Calculations on ScAgTe₂ [No. 164] with r²SCAN yield an absolute entropy at 298.15 K of 181.88 J/(mol K).

Calculations on Y₂Au₃Sn [No. 25] with r²SCAN yield an E above hull of 88 meV per atom, a cohesive energy (E_coh) of 4.48 eV atom⁻¹, a density of states at the Fermi level of 0.43 per eV per atom, an unrenormalized Sommerfeld coefficient γ_0 of 6.12 mJ/(mol K²), a crystallographic density D_x of 10.94 g cm⁻³ and a SOC-corrected formation energy of -0.877 eV atom⁻¹.

With PET-OMAD-S (machine-learned potential), we obtain for Sc₄Ru₃Ir [No. 229] an orientation-averaged linear thermal expansion coefficient α_L(300 K) of 9.156 10⁻⁶/K, a thermodynamic Grüneisen parameter γ_th at room temperature of 1.659, a C_p(300 K) of 188.72 J/(mol K) and an absolute entropy at 298.15 K of 246.56 J/(mol K).

With r²SCAN, we obtain for Zr₃Au₂Zn₄ [No. 12] an E above hull of 29 meV per atom, a cohesive energy (E_coh) of 3.76 eV atom⁻¹, a density of states at the Fermi level of 0.57 per eV per atom, an unrenormalized Sommerfeld coefficient γ_0 of 12.15 mJ/(mol K²), a crystallographic density D_x of 9.86 g cm⁻³ and a SOC-corrected formation energy of -0.475 eV atom⁻¹.

Calculations on CaNiAl9 [P63/mmc] with r²SCAN yield an E above hull of 2 meV per atom, a cohesive energy (E_coh) of 3.80 eV atom⁻¹, a density of states at the Fermi level of 0.29 per eV per atom, an unrenormalized Sommerfeld coefficient γ_0 of 7.5 mJ/(mol K²) and a crystallographic density D_x of 2.93 g cm⁻³.

Calculations on Zr₆CuGa₂ [No. 189] with r²SCAN yield an E above hull of 39 meV per atom, a cohesive energy (E_coh) of 5.21 eV atom⁻¹, a density of states at the Fermi level of 1.01 per eV per atom, an unrenormalized Sommerfeld coefficient γ_0 of 21.42 mJ/(mol K²) and a crystallographic density D_x of 6.85 g cm⁻³.

Calculations on Nb₂VRu [No. 123] with r²SCAN yield an E above hull of 27 meV per atom, a cohesive energy (E_coh) of 6.21 eV atom⁻¹, a density of states at the Fermi level of 0.55 per eV per atom, an unrenormalized Sommerfeld coefficient γ_0 of 5.16 mJ/(mol K²) and a crystallographic density D_x of 8.98 g cm⁻³.

With r²SCAN, we obtain for Na₄PaHf₃S₈ [No. 166] an E above hull of 53 meV per atom, a cohesive energy (E_coh) of 5.01 eV atom⁻¹, a density of states at the Fermi level of 0.30 per eV per atom, an unrenormalized Sommerfeld coefficient γ_0 of 11.2 mJ/(mol K²), a crystallographic density D_x of 5.74 g cm⁻³ and a SOC-corrected formation energy of -1.673 eV atom⁻¹.

Calculations on ScNiGe [No. 62] with r²SCAN yield a Cv (T = 50 K) of 15.6 J/(mol K), a Cv (T = 100 K) of 43.2 J/(mol K), a Cv (T = 200 K) of 64.2 J/(mol K), a Cv (T = 298 K) of 69.6 J/(mol K), a Cv (T = 600 K) of 73.5 J/(mol K) and a Cv (T = 1000 K) of 74.4 J/(mol K).

With r²SCAN, we obtain for Hf₅TiC₆ [No. 12] an E above hull of 29 meV per atom, a cohesive energy (E_coh) of 7.89 eV atom⁻¹, a density of states at the Fermi level of 0.12 per eV per atom, an unrenormalized Sommerfeld coefficient γ_0 of 3.5 mJ/(mol K²), a crystallographic density D_x of 11.55 g cm⁻³ and a SOC-corrected formation energy of -1.041 eV atom⁻¹.

Calculations on Ag₂In₃Sn₄ [No. 12] with r²SCAN yield an E above hull of 105 meV per atom, a cohesive energy (E_coh) of 2.82 eV atom⁻¹, a density of states at the Fermi level of 0.44 per eV per atom, an unrenormalized Sommerfeld coefficient γ_0 of 9.36 mJ/(mol K²), a crystallographic density D_x of 7.57 g cm⁻³ and a SOC-corrected formation energy of 0.070 eV atom⁻¹.

Calculations on SrZn₄Sn₃ [No. 123] with r²SCAN yield an E above hull of 86 meV per atom, a cohesive energy (E_coh) of 2.37 eV atom⁻¹, a density of states at the Fermi level of 0.31 per eV per atom, an unrenormalized Sommerfeld coefficient γ_0 of 5.76 mJ/(mol K²), a crystallographic density D_x of 6.24 g cm⁻³ and a SOC-corrected formation energy of -0.189 eV atom⁻¹.